Cu3SbS4 (P-43m)
functional: optB88-vdW
unit-cell volume: 162.7 Å³
number of formula units Z: 1

Rb3Mn2O4 (Cmcm, orthorhombic)
functional: PBE+U
unit cell volume (Z = 4): 741.2 Å³

B2NSb (P-6m2, hexagonal)
functional: rev-vdW-DF2
cell volume V: 61.54 Å³
number of atoms in the cell: 4
volume per atom: 15.38 Å³

Nb2CBi (P-3m1, trigonal)
functional: r2SCAN
unit cell volume: 145.8 Å³
number of atoms in the cell: 8